Computed values

## Ni2In3Bi in Fmm2
SevenNet-0 (machine-learned potential) results
volume of the unit cell (Z = 4): 478.1 Å³

## WC in F4̄3m
SevenNet-l3i5 (machine-learned potential) results
volume of the unit cell (Z = 4): 104.4 Å³